Calculated properties

Crystal & Symmetry & Case & Functional & Result \\
\hline
CrCoPt$_{2}$ & No. 139 & - & r2SCAN meta-GGA & bulk resistivity times mean free path along the axis where the product is largest 16.4 ×10⁻¹⁶ Ω m² \\
HoAs(100)/Cu(100) & - & - & r2SCAN+rVV10 & work of separation W$_{sep}$ 1.93 J m-2; shortest interatomic distance across the interface 2.53 angstrom; contact potential difference Φ(HoAs) − Φ(Cu) -0.606 eV \\
LaFe$_{4}$Sb$_{12}$ & No. 204 & - & r2SCAN, corrected for spin-orbit coupling & heat of formation -0.1 eV/atom \\
LaAlSn & No. 109 & neutral tin vacancy, tin chemical potential at its upper limit & r2SCAN meta-GGA & unrelaxed E$_{form}$ 2.46 eV \\